First-principles data

[PBEsol] Mn12Si3Ge (No. 221) (remark: doubtful; another spin order may be lower): total magnetic moment = 4.17 μB per formula unit
[r²SCAN] TiWS3Te (No. 156) (remark: another spin order may be lower): total magnetic moment = 0.77 μB per formula unit
[r²SCAN] MnIr2B (No. 187): total magnetic moment = 0.00 μB per formula unit
[r²SCANh] Li2SrTiO4 (No. 121): total magnetic moment = 0.00 μB per formula unit